Within rVV10, GaCl$_{3}$ (P-1) (pressurized to 3 GPa) is found to have a lowest optical phonon at the zone centre (negative if imaginary) of 37.42 cm⁻¹.

TaRh2Zn (I4/mmm) was studied in r2SCAN+D3(BJ)+SOC, where its energy of formation equals -0.66 eV per atom.

RhNiTa$_{2}$ (P4mm) was studied in DFT-r2SCAN, where its mean Bader charge (Ta) equals 0.78 e, its mean Bader charge (Ni) equals -0.61 e and its mean Bader charge (Rh) equals -0.95 e.

Within DFT-HSE06, Ag2F3 (C2/c) is found to have an electronic permittivity of 3.63, a refractive index of 1.91, a birefringence of 0.310, a reflectance below the gap of 0.097 and an electronic polarisability of 8.15 Å³ per formula unit.

Fm-3m KH(110) on Pnma YScO3(001) was studied in r2SCAN+rVV10 with HSE06 band edges, where its valence offset (film less substrate) equals 0.425 eV and its conduction offset (film less substrate) equals -1.37 eV.

Within r2SCAN with spin–orbit coupling, In2AsP (P-4m2) (remark: The undoped crystal's own electrons and holes change the coefficient by 10 μV/K or more up to 10¹⁸ per cm³ at 600 K and up to 10¹⁹ at 900 K, and the second set's often at heavier doping and lower temperature too. Those values hang on the gap, and on giving electrons and holes the same relaxation time. r2SCAN usually makes a gap too narrow. HSE06 gives these bands a gap of 0.81 eV) is found to have a undoped Seebeck coefficient (a, 300 K) of -719 μV/K, a undoped Seebeck coefficient (a, 600 K) of -336 μV/K, a undoped Seebeck coefficient (a, 900 K) of -209 μV/K, a undoped Seebeck coefficient (c, 300 K) of -723 μV/K, a undoped Seebeck coefficient (c, 600 K) of -340 μV/K and a undoped Seebeck coefficient (c, 900 K) of -212 μV/K.

Within TASK, a (101) film of ScAgAs2 (about 11 Å thick (on the ordered crystal's own axes)) is found to have a work function of 2.87 eV.

Within DFT-r2SCAN, CaMg2SbN (P4/mmm) (at 600 K) is found to have a median free path (heat carriers) of 3.5 nm, a median speed (heat carriers) of 3.1 km/s and a median lifetime (heat carriers) of 1.5 ps.

Within r2SCAN+U and HSE06, Cr$_{2}$NiO$_{4}$ (Ima2) is found to have a static permittivity of 9.4.

Within r2SCAN+rVV10, ordered Mg$_{0.5}$Zn$_{0.5}$Te (P-4m2) is found to have a density of 4.66 g/cm³, an energy above competing phases of 21 meV/atom and a cohesive energy of 2.89 eV/atom.

Ca3InAl (Cmcm) was studied in DFT-r2SCAN, where its elastic constant (C44) equals 30.2 GPa, its elastic constant (C55) equals 11.7 GPa and its elastic constant (C66) equals 30.0 GPa.

Interstitial H in Sc2Se2S (C2/m) was studied in r2SCAN with HSE06 band edges, where its transition level above valence band (+1/-1) equals 1.35 eV and its transition level below conduction band (+1/-1) equals 0.18 eV.

Fm-3m Ag(110) on Ia-3 Sc2O3(110) was studied in r2SCAN+rVV10 (remark: this method failed a lab check: work of separation), where its work of separation equals 0.902 J/m².

Within DFT-r2SCAN, SnGaIr (I4/mmm) is found to have a states at the Fermi level of 0.34 per eV per atom.

Within r2SCAN+rVV10, Pm-3m CoAl(111) on Fm-3m ZrO2(111) is found to have a shortest distance across of 1.85 Å and an interface dipole of 0.0534 eV.

VAuTlCl$_{6}$ (P1) was studied in r2SCAN+U+rVV10, where its nearest neighbours (V–Cl) equals 2.22 Å, its nearest neighbours (Au–Cl) equals 2.29 Å and its nearest neighbours (Tl–Cl) equals 3.05 Å.